IrRu$_{5}$V$_{2}$ (Amm2, No. 38) | r²SCAN | magnetic moment: 0.60 μB/formula unit
TaTiScO$_{6}$ (P2$_{1}$/c, No. 14) | r²SCAN | total magnetic moment per formula unit: 0.00 μB
Co$_{2}$Pt$_{2}$Fe$_{3}$Mn (Amm2, No. 38) | LDA (remark: another spin order may be lower) | total spin moment: 14.73 μB/formula unit
filled skutterudite Co$_{4}$LaP$_{12}$ | GGA-PBE | magnetic moment per formula unit: 0.00 μB
LaLuO3 (Cmcm) | HSE | total magnetic moment: 0.00 μB/formula unit
NbHgAg$_{3}$O$_{4}$ (P1, No. 1) | r²SCAN | net magnetic moment per formula unit: 0.00 μB
NbPa$_{3}$S$_{4}$ (R$\bar{3}$m, No. 166) | r²SCAN (remark: the magnetic order is undecided) | total spin moment: 1.5 μB per formula unit
Bi$_{2}$Ti$_{3}$ (R$\bar{3}$m, No. 166) | r²SCAN | total spin moment: 0.00 μB/formula unit